{"formula": "Pa2NiLiS5", "sg": "Cmc2_1", "xc": "DFT (r2SCAN)", "worst-axis resistivity scaling figure of merit ρ_0 × λ [×10⁻¹⁶ Ω m²]": 144, "spin polarization of the current [%]": -17}
{"formula": "Sn5Pt2Ca5", "sg": "C2/m", "xc": "DFT (r2SCAN)", "worst-axis resistivity scaling figure of merit ρ_0 × λ [×10⁻¹⁶ Ω m²]": 26.6}